Calculations on melt-quenched amorphous Si5C95 (at.%, mass density 3.450 g cm⁻³) with r²SCAN+rVV10 (remark: a learned potential made the glass; the glass is under strong stress) yield a vibrational entropy at 300 K of 0.434 k_B per atom and an E_ZPE of 170 meV per atom.

Calculations on AsAuC2Zr4 (P-6m2, no. 187) with DFT (r2SCAN) yield an energy above the ground-state hull of 69 meV per atom, a cohesion energy of 6.48 eV/atom, a Fermi-level density of states of 0.46 per eV per atom, a band-structure Sommerfeld coefficient γ_band of 8.56 mJ/(mol K²), a mass density of 8.19 g/cm3 and a formation enthalpy with spin-orbit coupling of -0.955 eV/atom.